Calculated properties

With DFT-r2SCAN, we obtain for Al2Ag2Ba (I4/mmm) an electric field gradient V_zz at Al of -0.94 ×10²¹ V/m², an asymmetry parameter of the electric field gradient at Al of 0.00, an Al quadrupolar coupling magnitude of 3.32 MHz and a highest nuclear quadrupole resonance frequency of aluminum of 0.995 MHz.

With DFT-r2SCAN, we obtain for KCN (Cc) an electric field gradient V_zz at K of 0.62 ×10²¹ V/m², an asymmetry parameter of the electric field gradient at K of 0.26, a K quadrupolar coupling magnitude of 0.899 MHz, a highest nuclear quadrupole resonance frequency of potassium of 0.455 MHz, an electric field gradient V_zz at C of -7.93 ×10²¹ V/m² and an asymmetry parameter of the electric field gradient at C of 0.00.